HfTi4Rh5 (space group P4/mmm); DFT-r2SCAN; theoretical band gap 0.0 eV
Nb₈Ni₃Ru (space group C2/m, #12); DFT-r2SCAN; density 8.963 g cm⁻³; mean nearest-neighbour distance 2.615 Å; a-axis length 8.471 Å; unit-cell parameter b 7.277 Å; lattice constant c 6.496 Å; interaxial angle β in the conventional cell 109.2 °
chalcopyrite CuInTe₂, using the r2SCAN-rVV10 relaxed structure; r2SCAN+rVV10 with independent particles and HSE06's gap, where absorption reaches 1 per μm; theoretical optical band gap energy 1.05 eV; vs expt.: band gap = 0.95 eV (chalcopyrite, 298 K)
Ag₂Au₆Zn₃ (space group C2/m, #12); DFT-r2SCAN; C46 -4.7 GPa
Ba₃AgN (space group P6₃/mmc, #194); r2SCAN+rVV10; Vzz(N) -0.84 ×10²¹ V/m²; asymmetry parameter η of the N EFG tensor 0.00; size of the N NMR quadrupolar coupling CQ 0.417 MHz; highest pure quadrupole resonance frequency of nitrogen 0.312 MHz
BaAl₂GeO₆ (space group C2/c, #15); r2SCAN + spin-orbit coupling; valence-band spin splitting 0.00 meV; k-linear spin-splitting coefficient of the valence band 0.00 eV Å; conduction-band spin splitting Δc 0.00 meV; conduction-band spin-splitting coefficient α 0.00 eV Å
P-3m1 Ti2O(10-10) on Fm-3m CdO(100); r2SCAN+rVV10 with HSE06 band edges (remark: this method failed a lab check: a barrier's change between two metals on one substrate); ΦBn -1.17 eV; ΦBp 2.04 eV
In4SnGeSe8 (space group R3m); r2SCAN+rVV10; Poisson ratio 0.45; density 5.54 g cm⁻³; bulk modulus under hydrostatic loading 46.6 GPa
ZrPd8 (space group I4/mmm); DFT-r2SCAN; Zr 4d orbital occupancy per atom 2.7; band center ε_4d − EF of occupied Zr states -3.07 eV; Pd 4d orbital occupancy per atom 9.3; band center ε_4d − EF of occupied Pd states -2.62 eV
GaTaCl₆ (space group R-3, #148); r2SCAN+rVV10; formation energy relative to the convex hull 66 meV/atom; crystal binding energy relative to isolated atoms 3.83 eV per atom; density 3.64 g cm⁻³; formation energy with SOC -1.427 eV per atom
cubic Y₂O₃; an estimate of Ce³⁺'s light (r2SCAN+U ΔSCF and a learned potential's force constants, scaled to measurement); estimated photon energy of 5d → 4f emission from trivalent cerium 2.00 eV
MgSc₂B₆ (space group P6/mmm, #191); PET-MAD-S 1.6 (machine-learned potential); B0 151 GPa
Na₅USe₅ (space group C2/m, #12); r2SCAN+rVV10; atomic volume 27 Å^3/atom
cubic BP(110) surface, d_slab = 4.8 Å; DFT-r2SCAN (remark: doubtful); work function 6.0 eV
Fe8Co (space group I4/mmm); DFT-r2SCAN; frequency of the highest phonon mode 312 cm^-1; DOS-weighted average phonon frequency ωav 222 cm^-1; Debye temp. (from avg. phonon frequency) 427 K; largest gap in the phonon spectrum 0 cm^-1; zero-point energy correction 41.4 meV/atom; specific heat capacity at constant volume cV (T = 298 K) 0.402 kJ/(kg K)
BeZn₃S₄ (space group I-42m, #121); vdW-DF3-opt1 (remark: doubtful: it includes the strain energy of another functional's geometry); enthalpy of formation -1.0 eV per atom
CsPbBr3 (space group Cmcm), +3.6% biaxial strain in the (010) plane, other dimensions held; DFT-r2SCAN (remark: without LO-TO splitting); highest-frequency Γ mode without LO–TO splitting 125 cm^-1
SrMo6S8 (space group R-3), (01-12) surface, ending in half a plane of S over Mo; DFT-r2SCAN; directionally averaged tensile surface stress 0.6 N/m
Cs₂AuZnO (space group P2₁/m, #11); r2SCAN+rVV10; interband imaginary permittivity ε″ at 0.5 eV 0.29; interband imaginary permittivity ε″ at 0.75 eV 0.34; interband imaginary permittivity ε″ at 1 eV 0.34; interband imaginary permittivity ε″ at 1.25 eV 1.0; interband imaginary permittivity ε″ at 1.5 eV 1.4; interband imaginary permittivity ε″ at 2 eV 1.3
Rb2PbHf3O8 (space group R3m); r2SCAN shifted to the HSE06 gap; n∞ 1.91; optical permittivity ε_opt 3.63; refractive index n (λ = 589 nm) 1.95; Δn (long-wavelength limit) 0.118; Δn(589 nm) 0.128; Abbe number 31
monolayer WS2 on Cr(100); r2SCAN+rVV10 with HSE06 band edges (remark: the sheet didn't stay whole; this method failed a lab check: a barrier's change between two contacts, against spectra); ΦBn 0.922 eV; ΦBp 1.14 eV
CrGeS₃ (space group P2₁/m, #11), T = 300 K; r2SCAN+rVV10; median mean free path Λ of thermal energy carriers 41 nm; median heat-carrier speed 3.0 km s⁻¹; median lifetime of heat-carrying phonons 12 ps
Ta₂C (space group Pbcn, #60); DFT-r2SCAN; DOS at EF with SOC 0.23 per eV per atom; cohesive energy Ec including the spin-orbit interaction 8.21 eV per atom; vs expt.: Ta2C (hexagonal): cohesive energy = 8.58 eV per atom (atomization energy from thermochemical data at 298 K)
Na₂RbPS₄ (space group I-42m, #121); PET-OMat-S (machine-learned potential); lowest zone-centre optic mode frequency (negative when imaginary) 57.27 cm^-1